Simulation summary

orthorhombic K2CdO2 (Pbcn) was studied in r2SCAN, where its vib. entropy (50 K) equals 19.5 J/(mol K), its vib. entropy (100 K) equals 56.5 J/(mol K), its vib. entropy (200 K) equals 117.0 J/(mol K), its vib. entropy (298 K) equals 160.0 J/(mol K), its vib. entropy (600 K) equals 242.5 J/(mol K) and its vib. entropy (1000 K) equals 305.5 J/(mol K).

Within r2SCAN, Ag3ZnF6 (P21/c) is found to have a vib. entropy (50 K) of 50 J/(mol K), a vib. entropy (100 K) of 127 J/(mol K), a vib. entropy (200 K) of 251 J/(mol K), a vib. entropy (298 K) of 338 J/(mol K), a vib. entropy (600 K) of 504 J/(mol K) and a vib. entropy (1000 K) of 630 J/(mol K).

KLiYF5 (P21/c) was studied in r2SCAN, where its vib. entropy (50 K) equals 12.8 J/(mol K), its vib. entropy (100 K) equals 51.2 J/(mol K), its vib. entropy (200 K) equals 131.2 J/(mol K), its vib. entropy (298 K) equals 195.2 J/(mol K), its vib. entropy (600 K) equals 323.2 J/(mol K) and its vib. entropy (1000 K) equals 423.2 J/(mol K).

Within r2SCAN, HfRh (Pm-3m) is found to have a vib. entropy (50 K) of 16.6 J/(mol K), a vib. entropy (100 K) of 41.2 J/(mol K), a vib. entropy (200 K) of 72.6 J/(mol K), a vib. entropy (298 K) of 91.8 J/(mol K), a vib. entropy (600 K) of 126.4 J/(mol K) and a vib. entropy (1000 K) of 151.8 J/(mol K).

rhombohedral Bi2MgTe4 (R-3m) was studied in r2SCAN+rVV10, where its vib. entropy (50 K) equals 66.5 J/(mol K), its vib. entropy (100 K) equals 152.6 J/(mol K), its vib. entropy (200 K) equals 262.5 J/(mol K), its vib. entropy (298 K) equals 329.7 J/(mol K), its vib. entropy (600 K) equals 450.8 J/(mol K) and its vib. entropy (1000 K) equals 539.7 J/(mol K).

trigonal NaMn(SCN)3·3H2O (P-3) was studied in r2SCAN+rVV10, where its vib. entropy (50 K) equals 44 J/(mol K), its vib. entropy (100 K) equals 130 J/(mol K), its vib. entropy (200 K) equals 284 J/(mol K), its vib. entropy (298 K) equals 404 J/(mol K), its vib. entropy (600 K) equals 654 J/(mol K) and its vib. entropy (1000 K) equals 862 J/(mol K).

Within r2SCAN+rVV10, monoclinic C8H10Mn3N8O10 (P2_1/c) is found to have a vib. entropy (50 K) of 43 J/(mol K), a vib. entropy (100 K) of 144 J/(mol K), a vib. entropy (200 K) of 347 J/(mol K), a vib. entropy (298 K) of 519 J/(mol K), a vib. entropy (600 K) of 928 J/(mol K) and a vib. entropy (1000 K) of 1314 J/(mol K).

monoclinic SrHfGeO5 (C2/c) was studied in r2SCAN, where its vib. entropy (50 K) equals 15.2 J/(mol K), its vib. entropy (100 K) equals 49.6 J/(mol K), its vib. entropy (200 K) equals 116.8 J/(mol K), its vib. entropy (298 K) equals 172.8 J/(mol K), its vib. entropy (600 K) equals 292.0 J/(mol K) and its vib. entropy (1000 K) equals 388.8 J/(mol K).

Ba2V2O7 (P-1) was studied in r2SCAN, where its vib. entropy (50 K) equals 31 J/(mol K), its vib. entropy (100 K) equals 88 J/(mol K), its vib. entropy (200 K) equals 189 J/(mol K), its vib. entropy (298 K) equals 265 J/(mol K), its vib. entropy (600 K) equals 428 J/(mol K) and its vib. entropy (1000 K) equals 560 J/(mol K).

Within r2SCAN, cubic CaIn2O4 (Fd-3m) is found to have a vib. entropy (50 K) of 9.8 J/(mol K), a vib. entropy (100 K) of 35.0 J/(mol K), a vib. entropy (200 K) of 94.5 J/(mol K), a vib. entropy (298 K) of 146.3 J/(mol K), a vib. entropy (600 K) of 254.8 J/(mol K) and a vib. entropy (1000 K) of 340.9 J/(mol K).

Within r2SCAN, monoclinic BaZr2F10 (C2/c) is found to have a vib. entropy (50 K) of 43 J/(mol K), a vib. entropy (100 K) of 117 J/(mol K), a vib. entropy (200 K) of 250 J/(mol K), a vib. entropy (298 K) of 351 J/(mol K), a vib. entropy (600 K) of 558 J/(mol K) and a vib. entropy (1000 K) of 719 J/(mol K).

hexagonal Zr5AgSn3 (P6_3/mcm) was studied in r2SCAN, where its vib. entropy (50 K) equals 44.1 J/(mol K), its vib. entropy (100 K) equals 129.6 J/(mol K), its vib. entropy (200 K) equals 260.1 J/(mol K), its vib. entropy (298 K) equals 344.7 J/(mol K), its vib. entropy (600 K) equals 497.7 J/(mol K) and its vib. entropy (1000 K) equals 612.0 J/(mol K).

hexagonal Hg3AsSe4Br (P6_3mc) was studied in r2SCAN+rVV10, where its vib. entropy (50 K) equals 101.7 J/(mol K), its vib. entropy (100 K) equals 203.4 J/(mol K), its vib. entropy (200 K) equals 337.5 J/(mol K), its vib. entropy (298 K) equals 423.0 J/(mol K), its vib. entropy (600 K) equals 576.9 J/(mol K) and its vib. entropy (1000 K) equals 691.2 J/(mol K).

Within r2SCAN, B2 YIn is found to have a vib. entropy (50 K) of 15.4 J/(mol K), a vib. entropy (100 K) of 38.6 J/(mol K), a vib. entropy (200 K) of 69.4 J/(mol K), a vib. entropy (298 K) of 88.6 J/(mol K), a vib. entropy (600 K) of 123.0 J/(mol K) and a vib. entropy (1000 K) of 148.4 J/(mol K).

tetragonal EuFe2As2 (I4/mmm) was studied in r2SCAN, where its vib. entropy (50 K) equals 25.0 J/(mol K), its vib. entropy (100 K) equals 69.0 J/(mol K), its vib. entropy (200 K) equals 137.0 J/(mol K), its vib. entropy (298 K) equals 183.0 J/(mol K), its vib. entropy (600 K) equals 267.5 J/(mol K) and its vib. entropy (1000 K) equals 330.5 J/(mol K).

Within r2SCAN+U, orthorhombic NiTi2O5 (Cmcm) is found to have a vib. entropy (50 K) of 4.8 J/(mol K), a vib. entropy (100 K) of 26.4 J/(mol K), a vib. entropy (200 K) of 84.8 J/(mol K), a vib. entropy (298 K) of 137.6 J/(mol K), a vib. entropy (600 K) of 256.0 J/(mol K) and a vib. entropy (1000 K) of 352.8 J/(mol K).